Calculated properties

| Compound | Space group | Method | Result |
|---|---|---|---|
| Na2LiScCl6 | R3 | r2SCAN + SOC | spin splitting of the valence band 0.00 meV; conduction-band spin splitting 0.00 meV |
| C₁₄H₁₂O₄ | P-1 | r2SCAN + SOC | spin splitting of the valence band 0.00 meV; α (VB spin splitting) 0.00 eV Å; conduction-band spin splitting 0.00 meV; conduction band spin splitting parameter αc 0.00 eV Å |
| Ba₂ReH₇ | Fmm2 | r2SCAN + SOC | spin splitting of the valence band 0.00 meV; α (VB spin splitting) 0.06 eV Å; conduction-band spin splitting 28 meV; conduction band spin splitting parameter αc 0.25 eV Å |
| Ba₂Zn₂As₂O | P6₃/mmc | r2SCAN + SOC | spin splitting of the valence band 0.00 meV; α (VB spin splitting) 0.00 eV Å; conduction-band spin splitting 0.00 meV; conduction band spin splitting parameter αc 0.00 eV Å |
| KAgB2Cl8 | R-3 | r2SCAN + SOC | spin splitting of the valence band 0.00 meV; α (VB spin splitting) 0.00 eV Å; conduction-band spin splitting 0.00 meV; conduction band spin splitting parameter αc 0.00 eV Å |
| CaSi₇N₁₀ | Pc | r2SCAN + SOC | spin splitting of the valence band 0.00 meV; conduction-band spin splitting 0.00 meV |
| C₁₇H₁₃NO₄ | P2₁ | r2SCAN + SOC | spin splitting of the valence band 0.00 meV; conduction-band spin splitting 0.00 meV |
| CsCuScCl₅ | C2/c | r2SCAN + SOC | spin splitting of the valence band 0.00 meV; α (VB spin splitting) 0.00 eV Å; conduction-band spin splitting 0.00 meV; conduction band spin splitting parameter αc 0.00 eV Å |
| K₃Ti(O₂)₂F₃ | Cmcm | r2SCAN + SOC | spin splitting of the valence band 0.00 meV; α (VB spin splitting) 0.00 eV Å; conduction-band spin splitting 0.00 meV; conduction band spin splitting parameter αc 0.00 eV Å |
| Na2CN2 | C2/m | r2SCAN + SOC | spin splitting of the valence band 0.00 meV; α (VB spin splitting) 0.00 eV Å; conduction-band spin splitting 0.00 meV; conduction band spin splitting parameter αc 0.00 eV Å |
| Li2PtI6 | R-3 | r2SCAN + SOC | spin splitting of the valence band 0.00 meV; α (VB spin splitting) 0.00 eV Å; conduction-band spin splitting 0.00 meV; conduction band spin splitting parameter αc 0.00 eV Å |
| Ag(C6H4N2)2(NO3) | C2 | r2SCAN + SOC | spin splitting of the valence band 1 meV; conduction-band spin splitting 0.00 meV |